Simulation summary

Crystal	Symmetry	Case	Theory	Remark	Mean coefficient of linear thermal expansion at T = 300 K [ppm/K]
CdAs2	I4122	at 3 GPa	PBEsol	doubtful	3.600